Calculated properties

Compound & Space group & Theory & Result \\
\hline
Br$_{12}$Mn$_{3}$NaRb$_{4}$ & Im$\bar{3}$m & r2SCAN+U+rVV10 & free-carrier plasma frequency 1.11 eV; v$_{F}$,rms 2.40 ×10⁵ m/s; resistivity–mean free path product (ρλ) 101 ×10⁻¹⁶ Ω m²; spin polarization of the current 100 % \\
Ti4Ru7Ge6 & Im-3m & r2SCAN & free-carrier plasma frequency 0.49 eV; v$_{F}$,rms 1.56 ×10⁵ m/s; resistivity–mean free path product (ρλ) 342 ×10⁻¹⁶ Ω m² \\
full-Heusler PbPd$_{2}$Sc & - & r2SCAN & free-carrier plasma frequency 4.94 eV; v$_{F}$,rms 6.21 ×10⁵ m/s; resistivity–mean free path product (ρλ) 13.1 ×10⁻¹⁶ Ω m² \\
Ca$_{3}$GaZn$_{2}$ & P4/mmm & r2SCAN & free-carrier plasma frequency 5.65 eV; v$_{F}$,rms 7.75 ×10⁵ m/s; resistivity–mean free path product (ρλ) 12.6 ×10⁻¹⁶ Ω m²; minimum plasma frequency 5.01 eV; maximum plasma energy ħω_p 5.94 eV; ρ × λ (best axis) 11.1 ×10⁻¹⁶ Ω m² \\
AgCd$_{2}$GaS$_{2}$Se$_{2}$ & Pm & r2SCAN+rVV10 & free-carrier plasma frequency 0.40 eV; v$_{F}$,rms 1.95 ×10⁵ m/s; resistivity–mean free path product (ρλ) 718 ×10⁻¹⁶ Ω m²; minimum plasma frequency 0.32 eV; maximum plasma energy ħω_p 0.51 eV; ρ × λ (best axis) 415 ×10⁻¹⁶ Ω m² \\
Ba4Re6O19 & I23 & r2SCAN & free-carrier plasma frequency 1.63 eV; v$_{F}$,rms 2.07 ×10⁵ m/s; resistivity–mean free path product (ρλ) 42.3 ×10⁻¹⁶ Ω m² \\
Au$_{5}$CuGa$_{2}$ & Pbam & r2SCAN & free-carrier plasma frequency 5.88 eV; v$_{F}$,rms 9.23 ×10⁵ m/s; resistivity–mean free path product (ρλ) 14.4 ×10⁻¹⁶ Ω m²; minimum plasma frequency 4.67 eV; maximum plasma energy ħω_p 7.74 eV; ρ × λ (best axis) 9.21 ×10⁻¹⁶ Ω m² \\
La$_{3}$MgY & C2/m & r2SCAN & free-carrier plasma frequency 2.29 eV; v$_{F}$,rms 2.52 ×10⁵ m/s; resistivity–mean free path product (ρλ) 25.5 ×10⁻¹⁶ Ω m²; minimum plasma frequency 1.92 eV; maximum plasma energy ħω_p 2.61 eV; ρ × λ (best axis) 19.3 ×10⁻¹⁶ Ω m² \\
HoZn5 & P63/mmc & r2SCAN & free-carrier plasma frequency 3.01 eV; v$_{F}$,rms 4.93 ×10⁵ m/s; resistivity–mean free path product (ρλ) 28.9 ×10⁻¹⁶ Ω m²; minimum plasma frequency 3.00 eV; maximum plasma energy ħω_p 3.04 eV; ρ × λ (best axis) 28.3 ×10⁻¹⁶ Ω m² \\
GeLaNRu$_{2}$ & Cmcm & r2SCAN & free-carrier plasma frequency 3.35 eV; v$_{F}$,rms 3.89 ×10⁵ m/s; resistivity–mean free path product (ρλ) 18.2 ×10⁻¹⁶ Ω m²; minimum plasma frequency 2.75 eV; maximum plasma energy ħω_p 3.69 eV; ρ × λ (best axis) 15.5 ×10⁻¹⁶ Ω m² \\
Gd$_{5}$Mg$_{3}$ & P4/mmm & r2SCAN & free-carrier plasma frequency 2.87 eV; v$_{F}$,rms 3.72 ×10⁵ m/s; resistivity–mean free path product (ρλ) 23.6 ×10⁻¹⁶ Ω m²; minimum plasma frequency 1.20 eV; maximum plasma energy ħω_p 3.41 eV; ρ × λ (best axis) 17.0 ×10⁻¹⁶ Ω m² \\
Co$_{3}$Si$_{2}$Sr & P6/mmm & r2SCAN & free-carrier plasma frequency 4.05 eV; v$_{F}$,rms 4.31 ×10⁵ m/s; resistivity–mean free path product (ρλ) 13.9 ×10⁻¹⁶ Ω m²; minimum plasma frequency 2.30 eV; maximum plasma energy ħω_p 6.22 eV; ρ × λ (best axis) 6.42 ×10⁻¹⁶ Ω m² \\
FeMnV$_{2}$ & P4/mmm & r2SCAN & free-carrier plasma frequency 4.82 eV; v$_{F}$,rms 5.47 ×10⁵ m/s; resistivity–mean free path product (ρλ) 12.1 ×10⁻¹⁶ Ω m²; minimum plasma frequency 4.79 eV; maximum plasma energy ħω_p 4.88 eV; ρ × λ (best axis) 11.7 ×10⁻¹⁶ Ω m² \\
O$_{12}$Ta$_{2}$Y$_{5}$ & C2/m & r2SCAN & free-carrier plasma frequency 1.70 eV; v$_{F}$,rms 4.87 ×10⁵ m/s; resistivity–mean free path product (ρλ) 82.5 ×10⁻¹⁶ Ω m²; minimum plasma frequency 0.03 eV; maximum plasma energy ħω_p 2.88 eV; ρ × λ (best axis) 28.7 ×10⁻¹⁶ Ω m² \\
CaMnNb2N4 & Cmcm & r2SCAN & free-carrier plasma frequency 1.13 eV; v$_{F}$,rms 3.06 ×10⁵ m/s; resistivity–mean free path product (ρλ) 134 ×10⁻¹⁶ Ω m²; minimum plasma frequency 0.46 eV; maximum plasma energy ħω_p 1.80 eV; ρ × λ (best axis) 56.9 ×10⁻¹⁶ Ω m² \\
CInNb$_{2}$ MAX phase & - & r2SCAN & free-carrier plasma frequency 4.19 eV; v$_{F}$,rms 4.99 ×10⁵ m/s; resistivity–mean free path product (ρλ) 15.0 ×10⁻¹⁶ Ω m²; minimum plasma frequency 3.04 eV; maximum plasma energy ħω_p 4.66 eV; ρ × λ (best axis) 12.7 ×10⁻¹⁶ Ω m² \\
La6PdIn3 & P21/m & r2SCAN & free-carrier plasma frequency 1.52 eV; v$_{F}$,rms 1.74 ×10⁵ m/s; resistivity–mean free path product (ρλ) 40.7 ×10⁻¹⁶ Ω m²; minimum plasma frequency 1.41 eV; maximum plasma energy ħω_p 1.63 eV; ρ × λ (best axis) 35.4 ×10⁻¹⁶ Ω m² \\
RhGaGe2 & Cmcm & r2SCAN & free-carrier plasma frequency 3.64 eV; v$_{F}$,rms 6.50 ×10⁵ m/s; resistivity–mean free path product (ρλ) 26.4 ×10⁻¹⁶ Ω m²; minimum plasma frequency 2.49 eV; maximum plasma energy ħω_p 4.36 eV; ρ × λ (best axis) 21.1 ×10⁻¹⁶ Ω m² \\
PdPt$_{2}$V & I4/mmm & r2SCAN & free-carrier plasma frequency 4.61 eV; v$_{F}$,rms 4.27 ×10⁵ m/s; resistivity–mean free path product (ρλ) 10.5 ×10⁻¹⁶ Ω m²; minimum plasma frequency 3.41 eV; maximum plasma energy ħω_p 5.10 eV; ρ × λ (best axis) 8.49 ×10⁻¹⁶ Ω m² \\
Al$_{3}$CuGa$_{2}$Y$_{3}$ & P$\bar{6}$2m & r2SCAN & free-carrier plasma frequency 3.30 eV; v$_{F}$,rms 4.19 ×10⁵ m/s; resistivity–mean free path product (ρλ) 19.9 ×10⁻¹⁶ Ω m²; minimum plasma frequency 2.79 eV; maximum plasma energy ħω_p 3.52 eV; ρ × λ (best axis) 17.5 ×10⁻¹⁶ Ω m² \\
Al$_{8}$Mn$_{4}$Yb & I4/mmm & r2SCAN & free-carrier plasma frequency 2.74 eV; v$_{F}$,rms 2.80 ×10⁵ m/s; resistivity–mean free path product (ρλ) 20.4 ×10⁻¹⁶ Ω m²; minimum plasma frequency 2.44 eV; maximum plasma energy ħω_p 3.27 eV; ρ × λ (best axis) 13.7 ×10⁻¹⁶ Ω m² \\
Ag$_{4}$Ba & Fmmm & r2SCAN & free-carrier plasma frequency 4.13 eV; v$_{F}$,rms 8.60 ×10⁵ m/s; resistivity–mean free path product (ρλ) 25.7 ×10⁻¹⁶ Ω m²; minimum plasma frequency 2.75 eV; maximum plasma energy ħω_p 4.68 eV; ρ × λ (best axis) 20.5 ×10⁻¹⁶ Ω m² \\
Mg2RhPd2Zn5 & P4/mbm & r2SCAN & free-carrier plasma frequency 4.77 eV; v$_{F}$,rms 6.51 ×10⁵ m/s; resistivity–mean free path product (ρλ) 14.9 ×10⁻¹⁶ Ω m²; minimum plasma frequency 4.17 eV; maximum plasma energy ħω_p 5.80 eV; ρ × λ (best axis) 11.1 ×10⁻¹⁶ Ω m² \\
WMo4 & I4/m & r2SCAN & free-carrier plasma frequency 7.74 eV; v$_{F}$,rms 8.35 ×10⁵ m/s; resistivity–mean free path product (ρλ) 7.24 ×10⁻¹⁶ Ω m²; minimum plasma frequency 7.73 eV; maximum plasma energy ħω_p 7.75 eV; ρ × λ (best axis) 7.18 ×10⁻¹⁶ Ω m² \\
LaCo6Si6 & P6/mmm & r2SCAN & free-carrier plasma frequency 3.55 eV; v$_{F}$,rms 4.38 ×10⁵ m/s; resistivity–mean free path product (ρλ) 18.1 ×10⁻¹⁶ Ω m²; minimum plasma frequency 1.86 eV; maximum plasma energy ħω_p 5.57 eV; ρ × λ (best axis) 7.62 ×10⁻¹⁶ Ω m² \\
BCFeY & P4/nmm & r2SCAN & free-carrier plasma frequency 3.29 eV; v$_{F}$,rms 3.44 ×10⁵ m/s; resistivity–mean free path product (ρλ) 17.9 ×10⁻¹⁶ Ω m²; minimum plasma frequency 3.17 eV; maximum plasma energy ħω_p 3.36 eV; ρ × λ (best axis) 16.6 ×10⁻¹⁶ Ω m² \\
Cs$_{3}$F$_{9}$K$_{2}$Sc & P$\bar{3}$m1 & r2SCAN & free-carrier plasma frequency 0.41 eV; v$_{F}$,rms 0.52 ×10⁵ m/s; resistivity–mean free path product (ρλ) 195 ×10⁻¹⁶ Ω m²; minimum plasma frequency 0.05 eV; maximum plasma energy ħω_p 0.51 eV; ρ × λ (best axis) 131 ×10⁻¹⁶ Ω m² \\
HfIrRhZn & F$\bar{4}$3m & r2SCAN & free-carrier plasma frequency 2.72 eV; v$_{F}$,rms 6.55 ×10⁵ m/s; resistivity–mean free path product (ρλ) 47.4 ×10⁻¹⁶ Ω m² \\
Cl$_{3}$RhSr$_{4}$ & P2/c & r2SCAN+rVV10 & free-carrier plasma frequency 0.57 eV; v$_{F}$,rms 1.64 ×10⁵ m/s; resistivity–mean free path product (ρλ) 268 ×10⁻¹⁶ Ω m²; minimum plasma frequency 0.42 eV; maximum plasma energy ħω_p 0.79 eV; ρ × λ (best axis) 155 ×10⁻¹⁶ Ω m² \\
AgHfNZr$_{2}$ & P4/mmm & r2SCAN & free-carrier plasma frequency 4.01 eV; v$_{F}$,rms 4.84 ×10⁵ m/s; resistivity–mean free path product (ρλ) 15.0 ×10⁻¹⁶ Ω m²; minimum plasma frequency 3.83 eV; maximum plasma energy ħω_p 4.09 eV; ρ × λ (best axis) 14.6 ×10⁻¹⁶ Ω m² \\
Ba2Pd6ZnAs & C2/m & r2SCAN & free-carrier plasma frequency 2.32 eV; v$_{F}$,rms 3.38 ×10⁵ m/s; resistivity–mean free path product (ρλ) 34.0 ×10⁻¹⁶ Ω m²; minimum plasma frequency 1.58 eV; maximum plasma energy ħω_p 2.97 eV; ρ × λ (best axis) 23.7 ×10⁻¹⁶ Ω m² \\
CaSi$_{2}$Zn$_{6}$ & P4/mmm & r2SCAN & free-carrier plasma frequency 5.98 eV; v$_{F}$,rms 9.67 ×10⁵ m/s; resistivity–mean free path product (ρλ) 14.3 ×10⁻¹⁶ Ω m²; minimum plasma frequency 5.65 eV; maximum plasma energy ħω_p 6.59 eV; ρ × λ (best axis) 11.7 ×10⁻¹⁶ Ω m² \\